Q: What does PET-OMAD-S (machine-learned potential) give for KBa intermetallic (No. 221)?
A: The volume is 65.9 Å³ per atom.

Q: What does r2SCAN+rVV10 give for LiAuSe (lithium gold selenide) (No. 70)?
A: The net moment is 0.00 μB per atom.